Q: What does rVV10 give for a 2D slab of As$_2$O$_3$ (space group #4) (1-layer-thick film)?
A: The enthalpy of formation is -1.20 eV per atom.

Q: What does r²SCAN+rVV10 give for amorphous C:H (11 at.% H, density 3.221 g/cm³) (remark: a learned potential made the glass; the glass is under strong stress; this method failed its lab check; its conductivities tend to be low)?
A: The harmonic (Allen-Feldman) thermal conductivity at 100 K is 0.482 W/m-K, the harmonic (Allen-Feldman) thermal conductivity at 150 K is 0.972 W/m-K, the harmonic (Allen-Feldman) thermal conductivity at 200 K is 1.49 W/m-K, the harmonic (Allen-Feldman) thermal conductivity at 250 K is 1.97 W/m-K, the harmonic (Allen-Feldman) thermal conductivity at 400 K is 3.05 W/m-K and the harmonic (Allen-Feldman) thermal conductivity at 500 K is 3.50 W/m-K.

Q: What does r²SCAN+rVV10 give for LiSe$_3$Sn$_2$ (space group #71)?
A: The net spin moment is 0.00 Bohr magnetons per atom.

Task: estimate the r²SCAN+rVV10 result for C$_{22}$H$_{16}$CoN$_{14}$S$_2$ (space group #2).
Answer: distance between the nearest carbon and hydrogen atoms 1.08 angstrom, distance between the nearest carbon and nitrogen atoms 1.17 angstrom, nearest-neighbour C–C distance 1.39 angstrom, distance between the nearest carbon and sulfur atoms 1.63 angstrom and distance between the nearest cobalt and nitrogen atoms 2.05 angstrom

Task: estimate the r²SCANh result for As$_6$CdMg$_2$SSi$_3$Zn (space group #1).
Answer: net spin moment 0.00 Bohr magnetons per atom

Task: estimate the r²SCAN result for GaAlS3 (space group Cc) (at 300 K).
Answer: median mean free path of heat carriers 96 nm, median group velocity v$_g$ of the heat carriers 2.7 km s⁻¹ and median lifetime of heat-carrying phonons 30 ps

Task: estimate the r²SCAN result for Ti3Al (space group Pmmn).
Answer: 3d orbital population per Ti atom (occupied states) 2.9, centre of gravity of the occupied Ti 3d states with respect to the Fermi energy -1.29 eV, 3p orbital population per Al atom (occupied states) 2.7 and centre of gravity of the occupied Al 3p states with respect to the Fermi energy -2.41 eV

Q: What does r²SCAN+rVV10 give for the AgInTe$_2$(110)/AgGaTe$_2$(110) interface (remark: not checked against measurements)?
A: The VBO (AgInTe$_2$ − AgGaTe$_2$) is -0.01 eV and the CBO (AgInTe$_2$ − AgGaTe$_2$) is -0.24 eV.

Q: What does r²SCAN give for BaThN2 (space group P63/mmc)?
A: The average Bader volume per Ba atom is 25.0 Å3, the average Bader volume per Th atom is 19.5 Å3 and the average Bader volume per N atom is 17.1 Å3.

Task: estimate the r²SCAN result for Ni9InGe2 (space group P4/mmm).
Answer: volume-normalised absorption cross-section of a small spherical particle in water over 400–700 nm 19 μm²/μm³ and volume-normalised absorption cross-section of a small spherical particle in water over 700–1350 nm 2.6 μm²/μm³

Q: What does r²SCAN give for Ba2V4Te3O18 (space group C2/c)?
A: The C$_{11}$ is 72.7 GPa, the C$_{12}$ is 16.3 GPa, the C$_{13}$ is 37.3 GPa, the C$_{22}$ is 45.7 GPa, the C$_{23}$ is 13.7 GPa and the C$_{33}$ is 97.3 GPa.

Q: What does r²SCAN with the gap of HSE06, with independent particles give for CaMg$_2$N$_2$ (space group #164)?
A: The extinction coefficient κ of the film at a wavelength of 193 nm is 1.35 and the thin-film refractive index (n) at λ = 193 nm is 2.31.